DFT results

## Cl1 Te1 Y1 (space group Pmmn)
r²SCAN+rVV10 results
E_f: -2.09 eV per atom

## Al1 Ba3 F1 O4 (space group I4/mcm)
PBEsol results
E_f: -3.05 eV per atom

## LiPd intermetallic (space group P-6m2)
r2SCAN results
E_f: -0.41 eV per atom

## ZnMnSi2O6 (space group C2/c)
HSE06 results
E_f: -2.46 eV per atom